Simulation summary

Pb16PdZr15O48 (R3, #146); HSE06; total spin moment per formula unit 0.00 μB
Ga4GeSiTe2 (I-4); r2SCAN; total spin moment per formula unit 0.00 μB
NiPtF6 (R-3, #148); r2SCAN+U; total spin moment per formula unit 2.0 μB
TiAl3-type HfGa3; r2SCAN; total spin moment per formula unit 0.00 μB